mBEEF gives Ga3BN4 (P-43m) a ΔE_mix vs. F-43m BN and F-43m GaN of 206.0 meV per atom.